DFT results

Formula; Space group; Theory; Result
BaAuGa2Ge; I-4m2, #119; DFT (r2SCAN); "interband ε2 (0.5 eV) 119; interband ε2 (0.75 eV) 69; interband ε2 (1 eV) 52; interband ε2 (1.25 eV) 32; interband ε2 (1.5 eV) 22; interband ε2 (2 eV) 19"
ordered AgTe0.5S1.5; C2/c, #15; DFT (r2SCAN); "interband ε2 (0.5 eV) 9.7; interband ε2 (0.75 eV) 9.3; interband ε2 (1 eV) 11; interband ε2 (1.25 eV) 11; interband ε2 (1.5 eV) 17; interband ε2 (2 eV) 24"
Sc4O; Pm-3m, #221; DFT (r2SCAN); "interband ε2 (0.5 eV) 26; interband ε2 (0.75 eV) 32; interband ε2 (1 eV) 24; interband ε2 (1.25 eV) 21; interband ε2 (1.5 eV) 19; interband ε2 (2 eV) 15"
CaLaPd4Ge2; P-6m2, #187; DFT (r2SCAN); "interband ε2 (3 eV) 7.1; interband ε2 (5 eV) 6.4"
Y2Pd2Sn; Immm, #71; DFT (r2SCAN); "interband ε2 (0.5 eV) 29; interband ε2 (0.75 eV) 33; interband ε2 (1 eV) 29; interband ε2 (1.25 eV) 29; interband ε2 (1.5 eV) 32; interband ε2 (2 eV) 15"
HoGa2; P6/mmm; DFT (r2SCAN); "interband ε2 (3 eV) 14; interband ε2 (5 eV) 10"
Ca5Cd3; P4/mmm, #123; DFT (r2SCAN); "interband ε2 (0.5 eV) 41; interband ε2 (0.75 eV) 33; interband ε2 (1 eV) 19; interband ε2 (1.25 eV) 15; interband ε2 (1.5 eV) 11; interband ε2 (2 eV) 3.0"
Y3MgN; Cmmm, #65; DFT (r2SCAN); "interband ε2 (3 eV) 8.5; interband ε2 (5 eV) 4.4"